Compound	Space group	Theory	Result
Ni3ZnSi	Pm-3m	LDA	conventional cell volume (Z = 1) 68.21 Å³
Sr4Po3S	Pm-3m	GGA-PBEsol	conventional cell volume 287.1 Å³; number of atoms in the cell 8; volume per atom 35.88 Å³
SnCuRhMg	F-43m	GGA-PBEsol	conventional cell volume 248.3 Å³; number of atoms in the cell 16
CSi2O6	C222	GGA-PBEsol	conventional cell volume (Z = 2) 208.8 Å³
VZrSiGe	Pmm2	PET-MAD-S 1.6 (machine-learned potential)	conventional cell volume 130.5 Å³; number of formula units Z 2
Ga2Au2Sn	P3m1	PET-MAD-S 1.6 (machine-learned potential)	conventional cell volume (5 atoms) 106.5 Å³
WO3	Pm-3m	MS-B86bl	conventional cell volume 55.97 Å³; number of formula units Z 1
Zn3Ir2Ca3	Pnma	r²SCAN	conventional cell volume 678.7 Å³; number of atoms in the cell 32
dirubidium telluride	P6_3/mmc	r²SCAN	conventional cell volume (Z = 2) 256.8 Å³; volume per atom 42.80 Å³
ZrTi3As2	I4mm	GGA-PBEsol	conventional cell volume 392.4 Å³; number of formula units Z 4
Ru2PbBaO6	P3m1	GGA-PBEsol	conventional cell volume (Z = 1) 143.9 Å³
calcium zinc oxysulfide	P6_3mc	SevenNet-0 (machine-learned potential)	conventional cell volume 141.3 Å³; number of atoms in the cell 8; volume per atom 17.66 Å³
Co5Pd	P-3m1	EAM (force field)	conventional cell volume 142.6 Å³; number of formula units Z 2
TiO2(B)	C2/m	GGA-PBE	conventional cell volume 293.1 Å³; number of formula units Z 8; volume per atom 12.21 Å³
thallium bismuth diselenide	Fd-3m	r2SCAN+rVV10	conventional cell volume 1869 Å³; number of formula units Z 16
MgCdO2	Pm	r²SCAN	conventional cell volume 168.3 Å³; number of atoms in the cell 12; volume per atom 14.02 Å³